Simulation summary

Task: estimate the r2SCAN+rVV10 result for the Mg-Zr-Co-In compound MgZrCoIn (F-43m).
Answer: conventional cell volume (Z = 4) 268.5 Å³